Calculated properties

- AgCrHf (P4/nmm, #129): BLYP cell volume (Z = 2) 106.3 Å³, volume per atom 17.71 Å³
- KInCl3 (R3): MS0 cell volume (hexagonal axes, Z = 6) 960.4 Å³
- Pb2SeTe (R-3m, #166): RPBE volume of the unit cell (hexagonal axes) 406.6 Å³, number of formula units Z 3
- Al2InO6Sc (R3, #146): PBEsol unit cell volume (hexagonal axes, 30 atoms) 309.3 Å³, volume per atom 10.31 Å³
- CoB (cobalt monoboride) (Pnma, #62): HSE06 cell volume V 59.33 Å³, number of atoms in the cell 8, volume per atom 7.416 Å³
- N2O (dinitrogen oxide) (Pnma, #62): rev-vdW-DF2 volume of the unit cell 192.1 Å³, number of atoms in the cell 12
- Heusler Co2ZrSn (Fm-3m): PBEsol conventional cell volume (Z = 4) 238.7 Å³, volume per atom 14.92 Å³
- GaGe (Cmc21, #36): PBEsol unit cell volume 168.8 Å³, number of atoms in the cell 8, volume per atom 21.10 Å³
- As3Be4Rb (C2/m, #12): r²SCAN cell volume V 288.4 Å³, number of formula units Z 2
- rock-salt SbAl (Fm-3m): PBEsol cell volume V (Z = 4) 185.1 Å³
- Co3Pt (P4/mmm): EAM (force field) unit cell volume (Z = 1) 47.94 Å³
- B2Fe5 (Cmmm, #65): SevenNet-0 (machine-learned potential) unit cell volume 137.1 Å³, number of formula units Z 2
- AlBP2 (P3m1, #156): PET-MAD-S 1.6 (machine-learned potential) cell volume 63.77 Å³, number of atoms in the cell 4
- Y2LuZn6Al6 (Fmmm): PBEsol unit cell volume 1060 Å³, number of atoms in the cell 60
- Cd3STe4Zn2 (P1, #1): PBEsol unit cell volume (10 atoms) 295.6 Å³
- Ag4AtCd7CuIn4Se15 (P1, #1): HSEsol unit cell volume (32 atoms) 883.8 Å³, volume per atom 27.62 Å³
- AlAu3 (Pm-3m, #221): r²SCAN volume of the conventional unit cell 67.20 Å³, number of formula units Z 1
- ferruccite (sodium borofluoride) (Cmcm, #63): SevenNet-l3i5 (machine-learned potential) unit cell volume 302.7 Å³, number of formula units Z 4, volume per atom 12.61 Å³
- FeNi3 (P4/mmm, #123): r2SCAN-L (remark: not the ground state) volume of the conventional unit cell (4 atoms) 43.72 Å³, volume per atom 10.93 Å³
- Br6NO2P (C2/m, #12): LDA cell volume 450.5 Å³, number of formula units Z 2
- In3O3Sc (R-3, #148): r²SCAN cell volume V (hexagonal axes) 821.9 Å³, number of atoms in the cell 42
- HfSe8Zr3 (P-42m, #111): PBE cell volume 289.3 Å³, number of formula units Z 1
- KMnTe2 (I-4m2): r2SCAN+rVV10 cell volume V 261.8 Å³, number of formula units Z 2
- MgO (magnesium monoxide): PBEsol unit cell volume (Z = 4) 74.60 Å³